Calculated properties

GdHf<sub>16</sub>Ta(CN<sub>2</sub>)<sub>9</sub>N<sub>18</sub> (space group P3) / r2SCAN / shear modulus of elasticity 31 GPa / Young's modulus E 86 GPa
KBiS<sub>2</sub>(10-14)/WSe<sub>2</sub>(0001) interface / r2SCAN+rVV10 with HSE06 band edges / barrier height for holes going from KBiS<sub>2</sub> to WSe<sub>2</sub> -0.101 eV
Nb<sub>3</sub>Ir (space group Pm-3n), (210) slab / r2SCAN / work function 4.12 eV
LuPt<sub>2</sub>Al (space group Fm-3m) / HSE12s / average volume per atom 17.3 A^3/atom
amorphous 57.5CaO·27.7Al<sub>2</sub>O<sub>3</sub>·7.9SiO<sub>2</sub>·6.9MgO / r2SCAN+rVV10 (remark: a learned potential made the glass) / mass density (ρ) 2.92 g/cm3
hexagonal BN, Co<sub>B</sub> defect / r2SCAN+rVV10 with HSE06 band edges / photoluminescence linewidth at room temperature for recombination of a conduction-band electron with the defect in charge state +1 0.52 eV
BaGa<sub>4</sub>O<sub>7</sub> (space group Pmn2<sub>1</sub>) / r2SCAN / Ba root mean square displacement (1D RMSD) at 0 K 0.045 Å / Ga root mean square displacement (1D RMSD) at 0 K 0.039 Å / O root mean square displacement (1D RMSD) at 0 K 0.061 Å
Pt<sub>2</sub>CuAu (space group R-3m) / r2SCAN / Pt 5d PDOS at E<sub>F</sub> (states/eV/Pt atom) 0.58 / Cu 3d PDOS at E<sub>F</sub> (states/eV/Cu atom) 0.17 / Au 5d PDOS at E<sub>F</sub> (states/eV/Au atom) 0.073
BeAg2GeSe4 (space group I-42m) / r2SCAN+rVV10 / average volume per atom 22.7 A^3/atom
Na<sub>3</sub>Sr<sub>2</sub>PaS<sub>6</sub> (space group C2/m) / HSE06 / computed lowest direct bandgap 3.36 eV / computed band gap in the presence of spin-orbit coupling 3.28 eV / computed minimum direct band gap with spin-orbit coupling 3.28 eV
Ca<sub>2</sub>CoGa<sub>4</sub>Ge<sub>2</sub> (space group I4/mmm) / r2SCAN / shear modulus of elasticity 40.7 GPa / Young's modulus E 103 GPa / negative ratio of transverse to axial strain 0.26 / calculated density 5.49 g/cm3 / K 70.5 GPa / universal anisotropy index A^U 0.11
NaRuBi<sub>2</sub>O<sub>6</sub> (space group P2<sub>1</sub>/c), (001) slab, 12.0 Å slab / r2SCAN (remark: not the ground state) / net magnetic moment μ 0.30 μB/atom